{"formula": "Ge–Zn0.5Mg0.5S0.625Te0.375 heterointerface (substrate: Ge(110))", "xc": "HSE06 with spin–orbit coupling", "computed band gap of Ge [eV]": 0.716}